Computed values

| crystal | space group | theory | result |
|---|---|---|---|
| Ga$_{3}$PtPd$_{2}$Zr$_{3}$Li$_{3}$ | Imm2 | r²SCAN | volume of the conventional unit cell (24 atoms) 375.7 Å³ |
| IrCoNb$_{10}$ | C2/m | MACE-MPA-0 (machine-learned potential) | volume of the conventional unit cell (Z = 2) 411.9 Å³ |
| Be$_{2}$CaAs$_{2}$ | P$\bar{3}$m1 | PET-OMat-S+D3(BJ) (machine-learned potential) | volume of the conventional unit cell (Z = 1) 85.41 Å³ |
| NaCa3VN4 | P-1 | r²SCAN | volume of the conventional unit cell (18 atoms) 267.3 Å³; volume per atom 14.85 Å³ |
| Rb2VI3F | Immm | r²SCAN | volume of the conventional unit cell (Z = 2) 478.0 Å³; volume per atom 34.15 Å³ |
| ordered Cd$_{0.75}$Zn$_{0.25}$Te | I$\bar{4}$2m | HSE06+D3 | volume of the conventional unit cell 509.6 Å³; number of atoms in the cell 16 |
| MgTe | Pm-3n | r²SCAN | volume of the conventional unit cell 501.4 Å³; number of formula units Z 6 |
| GaMgLiF$_{6}$ | P4$_{2}$nm | r2SCAN+rVV10 | volume of the conventional unit cell 186.5 Å³; number of formula units Z 2 |
| SnO$_{2}$ | Pnma | MS-B86bl | volume of the conventional unit cell 143.4 Å³; number of formula units Z 4 |
| face-centered cubic Ir | - | LDA | volume of the conventional unit cell (4 atoms) 55.22 Å³ |
| NiPt$_{4}$RuSi$_{4}$ | Amm2 | PET-OMat-S (machine-learned potential) | volume of the conventional unit cell 289.7 Å³; number of atoms in the cell 20 |
| ordered LaAl$_{0.5}$Ga$_{0.5}$O$_{3}$ | R$\bar{3}$ | MACE-MPA-0 (machine-learned potential) | volume of the conventional unit cell (hexagonal axes, 30 atoms) 349.3 Å³ |
| EuB2O3F2 | P31m | r²SCAN | volume of the conventional unit cell (8 atoms) 78.88 Å³ |
| Ni3GaAl | C2/m | r²SCAN | volume of the conventional unit cell (Z = 4) 230.0 Å³ |
| Pd$_{2}$Co$_{5}$ | C2/m | GGA-PBEsol | volume of the conventional unit cell 165.3 Å³; number of formula units Z 2 |
| NiPtGeSi | Pm | PET-OMat-S (machine-learned potential) | volume of the conventional unit cell 116.4 Å³; number of atoms in the cell 8 |
| ZnKCsO$_{2}$ | I4mm | r2SCAN+D3(BJ) | volume of the conventional unit cell (10 atoms) 233.4 Å³ |
| NbAgO$_{3}$ | R$\bar{3}$ | r²SCAN | volume of the conventional unit cell (hexagonal axes) 405.0 Å³; number of atoms in the cell 30 |
| tetragonal YSc2BN4 | I-4m2, No. 119 | PET-OMAD-S (machine-learned potential) | volume of the conventional unit cell (Z = 2) 179.1 Å³ |
| YSmO$_{2}$F$_{2}$ | R3m | GGA-PBEsol | volume of the conventional unit cell (hexagonal axes) 241.0 Å³; number of atoms in the cell 18 |
| BaCo3Mn4O12 | Im-3 | PBE+U | volume of the conventional unit cell (40 atoms) 425.2 Å³ |
| CuAg$_{3}$Co$_{3}$ | R3m | GGA-PBEsol | volume of the conventional unit cell (hexagonal axes) 281.3 Å³; number of formula units Z 3; volume per atom 13.39 Å³ |
| YSi2NbO8 | I-4m2 | PET-OMat-S (machine-learned potential) | volume of the conventional unit cell (Z = 2) 273.5 Å³ |
| ordered Hf$_{1.5}$Ti$_{0.5}$B$_{2}$N | P$\bar{6}$m2 | GGA-PBEsol | volume of the conventional unit cell (10 atoms) 100.0 Å³; volume per atom 10.00 Å³ |
| LaAgF$_{4}$ | P$\bar{6}$m2 | PBE+D3(BJ) | volume of the conventional unit cell 78.91 Å³; number of formula units Z 1; volume per atom 13.15 Å³ |
| tetragonal Sr4CoCuAg2N2 | I4/mmm, no. 139 | r²SCAN | volume of the conventional unit cell (20 atoms) 431.2 Å³ |
| Fe$_{2}$TlS$_{2}$ | I4/mmm | r²SCAN | volume of the conventional unit cell 196.8 Å³; number of atoms in the cell 10 |
| Li8LuScTi4Te13 | P3m1 | GGA-PBEsol | volume of the conventional unit cell (27 atoms) 630.2 Å³ |
| PbBiVO5 | C2/m | r²SCAN | volume of the conventional unit cell 487.7 Å³; number of formula units Z 4; volume per atom 15.24 Å³ |
| ScSBr | C2/m | HSE06+D3 | volume of the conventional unit cell 349.8 Å³; number of atoms in the cell 12 |
| Sn$_{2}$RuLa$_{6}$ | P$\bar{6}$2m | GGA-PBEsol | volume of the conventional unit cell (Z = 1) 266.6 Å³ |
| TiWInC | P63mc | LDA | volume of the conventional unit cell (8 atoms) 111.5 Å³ |